First-principles data

Si4Sn3Ge (P-43m); DFT (PBEsol); volume of the unit cell (8 atoms) 203.6 Å³
CdZnO₂ (Cm); DFT (r2SCAN); unit cell volume 208.0 Å³; number of formula units Z 4
Mg₄SeTe₃ (Pmm2); PET-OMAD-S+D3(BJ) (machine-learned potential); volume of the unit cell 241.6 Å³; number of formula units Z 1
CdZn₂Te₃ (P3m1); DFT (LDA); conventional cell volume 176.0 Å³; number of atoms in the cell 6; volume per atom 29.34 Å³
CaIn₂S₄ (R3̄m); r2SCAN+rVV10; unit cell volume (hexagonal axes) 535.9 Å³; number of formula units Z 3
Sc₃Mn₂Si₃ (Cmcm); DFT (r2SCAN); unit-cell volume (Z = 4) 541.4 Å³
AlB₄N₅ (R3m); optB88-vdW; cell volume V (hexagonal axes, 30 atoms) 205.7 Å³
pseudocubic Si₃P₄ (P4̄3m); DFT (PBEsol); volume of the conventional unit cell 127.2 Å³; number of atoms in the cell 7; volume per atom 18.16 Å³
NbWSi (P6̄2m); DFT (PBEsol); volume of the unit cell (9 atoms) 136.6 Å³
HfV3O9 (C2); r2SCAN+U; volume of the unit cell (26 atoms) 351.3 Å³; volume per atom 13.51 Å³
VCrPt₂ (P4/mmm); DFT (r2SCAN); unit-cell volume 57.16 Å³; number of atoms in the cell 4
Ca₂MgAu (Cmmm); DFT (PBEsol); unit cell volume (8 atoms) 210.4 Å³